Calculated properties

| formula | symmetry | theory | Drude plasma frequency [eV] | RMS Fermi velocity [×10⁵ m/s] | λ × ρ_0 [×10⁻¹⁶ Ω m²] | lowest plasma frequency ω_p [eV] | Drude plasma energy (maximum over directions) [eV] | resistivity × MFP along the best axis [×10⁻¹⁶ Ω m²] |
|---|---|---|---|---|---|---|---|---|
| trigonal GaZn2Ni3 | P-3m1, trigonal | DFT (r2SCAN) | 6.54 | 5.93 | 7.17 | 6.47 | 6.57 | 7.01 |
| trigonal FeAg2F8 | P-3m1, trigonal | r²SCAN+U | 1.36 | 2.64 | 71.4 | 0.39 | 1.64 | 49.0 |
| monoclinic Y6As5Se | C2/m, monoclinic | DFT (r2SCAN) | 3.34 | 7.90 | 35.1 | 3.28 | 3.41 | 33.7 |
| monoclinic Mo2WVNb | P21/m, monoclinic | DFT (r2SCAN) | 6.47 | 6.90 | 8.61 | 5.89 | 6.80 | 7.99 |
| rhombohedral SiAs2Te4 | R-3m, rhombohedral | r²SCAN+rVV10 | 0.76 | 4.66 | 432 | 0.65 | 0.81 | 398 |
| tetragonal ReHfNa2O6 | I4/m, tetragonal | DFT (r2SCAN) | 3.37 | 4.64 | 20.2 | 3.30 | 3.51 | 18.8 |
| tetragonal ordered Sr0.5Ca0.5Sn3 | P4/mmm, tetragonal | DFT (r2SCAN) | 4.54 | 9.12 | 23.6 | 4.53 | 4.55 | 23.6 |
| orthorhombic Ga5Rh3Sr2 | Ibam, orthorhombic | DFT (r2SCAN) | 2.88 | 3.48 | 22.1 | 2.70 | 3.01 | 20.1 |
| tetragonal Sn4Rh3NiBa2 | P-4m2, tetragonal | DFT (r2SCAN) | 3.81 | 4.17 | 15.0 | 1.95 | 4.46 | 10.9 |
| orthorhombic AlGaSc3 | Cmcm, orthorhombic | DFT (r2SCAN) | 3.06 | 3.94 | 22.5 | 2.50 | 3.32 | 20.0 |
| monoclinic Pd4SrGe | C2/m, monoclinic | DFT (r2SCAN) | 3.28 | 3.91 | 19.4 | 2.91 | 3.87 | 14.5 |
| tetragonal ordered Ta0.1Nb0.9 | P4/mmm, tetragonal | DFT (r2SCAN) | 7.98 | 5.64 | 4.66 | 7.45 | 8.23 | 4.28 |